Calculated properties

monoclinic ReNa3Rb2O6 in C2/m, #12, native sodium interstitial / r2SCAN with HSE06 band edges (remark: further charges may be stable) / (+/0) defect level above the top of the valence band: 2.47 eV / donor ionization energy (+/0): 1.07 eV
triclinic Ti5Pb5O14 in P1, #1, vacancy on the oxygen sublattice, on the 1a site, fractional coordinates 0.8, 0.89, 0.59 / DFT-HSE06 / (4+/2+) defect level above the top of the valence band: 0.50 eV / (4+/2+) defect level below the bottom of the conduction band: 0.88 eV
tetragonal AlPd2Ti2Sb in I-42d, #122, substitutional selenium impurity at the antimony site / r2SCAN with HSE06 band edges (remark: further charges may be stable) / (+/0) defect level above the top of the valence band: 0.85 eV / donor ionization energy (+/0): 0.02 eV
rhombohedral Cd2HgO3 in R-3m, #166, substitutional lithium impurity at the mercury site / DD-RSH-CAM (remark: further charges may be stable) / acceptor ionization energy (0/-): 1.02 eV / (0/-) defect level below the bottom of the conduction band: 0.97 eV
inverse spinel SnZn2O4 in Imma, #74, zinc antisite on the tin site / r2SCAN with HSE06 band edges (remark: further charges may be stable) / (+/-) defect level above the top of the valence band: 0.10 eV / (+/-) defect level below the bottom of the conduction band: 2.71 eV / (-/2-) defect level above the top of the valence band: 1.61 eV / (-/2-) defect level below the bottom of the conduction band: 1.20 eV
rhombohedral ZrBaO3 in R-3c, #167, substitutional niobium impurity at the zirconium site / DFT-HSE06 / (+/0) defect level above the top of the valence band: 3.90 eV / donor ionization energy (+/0): 0.80 eV / acceptor ionization energy (0/-): 4.34 eV / (0/-) defect level below the bottom of the conduction band: 0.36 eV / (-/2-) defect level above the top of the valence band: 4.68 eV / (-/2-) defect level below the bottom of the conduction band: 0.02 eV
monoclinic V2Zn4O9 in P21, #4, native vanadium interstitial / DD-RSH-CAM (remark: further charges may be stable) / (2+/+) defect level above the top of the valence band: 2.14 eV / (2+/+) defect level below the bottom of the conduction band: 3.51 eV
zinc blende GaAs, substitutional hafnium impurity at the gallium site / DD-RSH-CAM / (+/0) defect level above the top of the valence band: 1.37 eV / donor ionization energy (+/0): 0.16 eV
cubic K3P6N11 in P4132, #213, vacancy on the nitrogen sublattice, on the 12d position, fractional coordinates 0.12, 0.2, 0.45 / DFT-HSE06 (remark: further charges may be stable) / (2-/3-) defect level above the top of the valence band: 4.57 eV / (2-/3-) defect level below the bottom of the conduction band: 0.82 eV
monoclinic NbO2 in P21/c, #14, vacancy on the oxygen sublattice, Wyckoff 4e, x = 0.12, y = 0.73, z = 0.4 / DFT-HSE06 (remark: further charges may be stable) / (+/0) defect level above the top of the valence band: 0.62 eV / donor ionization energy (+/0): 0.56 eV
tetragonal CuSrSF in P4/nmm, #129, sulfur antisite on the fluorine site / r2SCAN with HSE06 band edges (remark: further charges may be stable) / acceptor ionization energy (0/-): 0.31 eV / (0/-) defect level below the bottom of the conduction band: 2.56 eV
monoclinic BeLiN in P21/c, #14, hydrogen at an interstitial site / DFT-HSE06 / (+/-) defect level above the top of the valence band: 2.35 eV / (+/-) defect level below the bottom of the conduction band: 1.55 eV